Simulation summary

potassium rhenium hydride K$_2$ReH$_9$ (No. 189) | r2SCAN meta-GGA (remark: signs depend on the cell's orientation) | optical-phonon contribution to the Pockels tensor element r$_{11}$ 0.85 pm/V
MgGeSb2 (I-42d) | r2SCAN and r2SCAN+rVV10 (remark: signs depend on the cell's orientation) | optical-phonon contribution to the Pockels tensor element r$_{63}$ 0.95 pm/V | optical-phonon contribution to the Pockels tensor element r$_{41}$ 0.78 pm/V
TlClO$_3$ (No. 160) | r2SCAN meta-GGA (remark: signs depend on the cell's orientation) | optical-phonon contribution to the Pockels tensor element r$_{51}$ 6.85 pm/V | optical-phonon contribution to the Pockels tensor element r$_{13}$ 4.06 pm/V | optical-phonon contribution to the Pockels tensor element r$_{22}$ -3.89 pm/V | optical-phonon contribution to the Pockels tensor element r$_{33}$ -2.98 pm/V
Al$_2$CO (No. 33) | r2SCAN meta-GGA (remark: signs depend on the cell's orientation) | optical-phonon contribution to the Pockels tensor element r$_{33}$ 1.71 pm/V | optical-phonon contribution to the Pockels tensor element r$_{42}$ -0.86 pm/V | optical-phonon contribution to the Pockels tensor element r$_{23}$ -0.63 pm/V | optical-phonon contribution to the Pockels tensor element r$_{13}$ -0.68 pm/V | optical-phonon contribution to the Pockels tensor element r$_{51}$ -0.64 pm/V
Ca$_2$YSbO$_6$ (No. 7) | r2SCAN meta-GGA (remark: signs depend on the cell's orientation) | optical-phonon contribution to the Pockels tensor element r$_{23}$ -2.90 pm/V | optical-phonon contribution to the Pockels tensor element r$_{11}$ -1.56 pm/V | optical-phonon contribution to the Pockels tensor element r$_{13}$ 1.29 pm/V | optical-phonon contribution to the Pockels tensor element r$_{21}$ 1.21 pm/V | optical-phonon contribution to the Pockels tensor element r$_{42}$ -0.78 pm/V | optical-phonon contribution to the Pockels tensor element r$_{31}$ 0.80 pm/V
half-Heusler NbIrGe | r2SCAN meta-GGA (remark: signs depend on the cell's orientation) | optical-phonon contribution to the Pockels tensor element r$_{41}$ -0.78 pm/V
Se$_2$S (No. 5) | r2SCAN and r2SCAN+rVV10 (remark: signs depend on the cell's orientation) | optical-phonon contribution to the Pockels tensor element r$_{61}$ 2.42 pm/V | optical-phonon contribution to the Pockels tensor element r$_{12}$ 2.04 pm/V | optical-phonon contribution to the Pockels tensor element r$_{22}$ 0.94 pm/V | optical-phonon contribution to the Pockels tensor element r$_{43}$ 1.25 pm/V | optical-phonon contribution to the Pockels tensor element r$_{63}$ 1.57 pm/V | optical-phonon contribution to the Pockels tensor element r$_{32}$ 0.41 pm/V
GeB$_4$O$_7$ (No. 31) | r2SCAN meta-GGA (remark: signs depend on the cell's orientation) | optical-phonon contribution to the Pockels tensor element r$_{42}$ 3.19 pm/V | optical-phonon contribution to the Pockels tensor element r$_{33}$ 3.33 pm/V | optical-phonon contribution to the Pockels tensor element r$_{51}$ 2.18 pm/V | optical-phonon contribution to the Pockels tensor element r$_{13}$ 2.14 pm/V | optical-phonon contribution to the Pockels tensor element r$_{23}$ 1.91 pm/V
Sr$_2$GeSe$_4$ (No. 40) | r2SCAN and r2SCAN+rVV10 (remark: signs depend on the cell's orientation) | optical-phonon contribution to the Pockels tensor element r$_{42}$ 0.20 pm/V | optical-phonon contribution to the Pockels tensor element r$_{23}$ -0.03 pm/V | optical-phonon contribution to the Pockels tensor element r$_{51}$ -0.15 pm/V | optical-phonon contribution to the Pockels tensor element r$_{13}$ -0.03 pm/V | optical-phonon contribution to the Pockels tensor element r$_{33}$ 1.15 pm/V
barium lanthanum selenide BaLa$_2$Se$_4$ (No. 122) | r2SCAN and r2SCAN+rVV10 (remark: signs depend on the cell's orientation) | optical-phonon contribution to the Pockels tensor element r$_{41}$ -0.62 pm/V | optical-phonon contribution to the Pockels tensor element r$_{63}$ 0.42 pm/V
LaSiBO$_5$ stillwellite (No. 144) | r2SCAN meta-GGA (remark: signs depend on the cell's orientation) | optical-phonon contribution to the Pockels tensor element r$_{33}$ 0.37 pm/V | optical-phonon contribution to the Pockels tensor element r$_{11}$ -0.16 pm/V | optical-phonon contribution to the Pockels tensor element r$_{22}$ -0.25 pm/V | optical-phonon contribution to the Pockels tensor element r$_{51}$ -0.15 pm/V | optical-phonon contribution to the Pockels tensor element r$_{13}$ 0.25 pm/V | optical-phonon contribution to the Pockels tensor element r$_{41}$ -0.08 pm/V
barium gallium selenide BaGa$_4$Se$_7$ (No. 7) | r2SCAN and r2SCAN+rVV10 (remark: signs depend on the cell's orientation) | optical-phonon contribution to the Pockels tensor element r$_{33}$ -1.69 pm/V | optical-phonon contribution to the Pockels tensor element r$_{23}$ 0.98 pm/V | optical-phonon contribution to the Pockels tensor element r$_{51}$ 0.74 pm/V | optical-phonon contribution to the Pockels tensor element r$_{13}$ 0.71 pm/V | optical-phonon contribution to the Pockels tensor element r$_{42}$ 0.66 pm/V | optical-phonon contribution to the Pockels tensor element r$_{53}$ -1.03 pm/V
TaTeO5 (P1) | r2SCAN meta-GGA (remark: signs depend on the cell's orientation) | optical-phonon contribution to the Pockels tensor element r$_{62}$ -8.04 pm/V | optical-phonon contribution to the Pockels tensor element r$_{53}$ -4.82 pm/V | optical-phonon contribution to the Pockels tensor element r$_{21}$ -4.11 pm/V | optical-phonon contribution to the Pockels tensor element r$_{32}$ -4.47 pm/V | optical-phonon contribution to the Pockels tensor element r$_{11}$ -3.62 pm/V | optical-phonon contribution to the Pockels tensor element r$_{31}$ -2.44 pm/V
SnSbBS$_4$ (No. 4) | r2SCAN and r2SCAN+rVV10 (remark: signs depend on the cell's orientation) | optical-phonon contribution to the Pockels tensor element r$_{12}$ -10.1 pm/V | optical-phonon contribution to the Pockels tensor element r$_{22}$ -2.86 pm/V | optical-phonon contribution to the Pockels tensor element r$_{52}$ 2.56 pm/V | optical-phonon contribution to the Pockels tensor element r$_{61}$ -1.50 pm/V | optical-phonon contribution to the Pockels tensor element r$_{43}$ -0.81 pm/V | optical-phonon contribution to the Pockels tensor element r$_{63}$ 0.61 pm/V
zinc vanadium nitride Zn$_2$VN$_3$ (No. 36) | r2SCAN meta-GGA (remark: signs depend on the cell's orientation) | optical-phonon contribution to the Pockels tensor element r$_{33}$ -3.05 pm/V | optical-phonon contribution to the Pockels tensor element r$_{42}$ 1.07 pm/V | optical-phonon contribution to the Pockels tensor element r$_{23}$ 0.88 pm/V | optical-phonon contribution to the Pockels tensor element r$_{51}$ 0.30 pm/V | optical-phonon contribution to the Pockels tensor element r$_{13}$ -0.64 pm/V